Y2AlBN4 (Cm) | MACE-MPA-0 (machine-learned potential) | unit cell volume (16 atoms): 214.9 Å³
tetragonal NaScTe2 (I4/mcm) | DFT-PBE | unit cell volume (16 atoms): 509.0 Å³
orthorhombic PdNiSi2 (Pmn21) | DFT-PBE | unit cell volume (8 atoms): 109.7 Å³
Sc16NiGa6Al9 (Fm-3m) | DFT-r2SCAN | unit cell volume: 2404 Å³ | number of formula units Z: 4
rhombohedral BeCu4S5 (R3m) | PET-OMat-S (machine-learned potential) | unit cell volume (hexagonal axes): 509.7 Å³ | number of atoms in the cell: 30 | volume per atom: 16.99 Å³
chalcopyrite AgGaSe2 (I-42d) | DFT-PBEsol | unit cell volume (Z = 4): 389.0 Å³
triclinic Sc2SnTe5 (P-1) | r²SCAN+rVV10 | unit cell volume (Z = 4): 986.2 Å³
orthorhombic IrCo3Ni2 (Amm2) | DFT-r2SCAN | unit cell volume: 136.8 Å³ | number of atoms in the cell: 12
Cu2CoSiS4 (I-42m) | DFT-PBEsol | unit cell volume (16 atoms): 269.2 Å³
tetragonal CeFeCoP2 (I-4m2) | DFT (LDA) | unit cell volume: 140.9 Å³ | number of formula units Z: 2
tetragonal Ba2Se3 (I41md) | PET-OMat-S (machine-learned potential) | unit cell volume (Z = 4): 667.4 Å³ | volume per atom: 33.37 Å³
rhombohedral Mo3Cr3Ga2 (R32) | PET-OMat-S (machine-learned potential) | unit cell volume (hexagonal axes): 329.9 Å³ | number of atoms in the cell: 24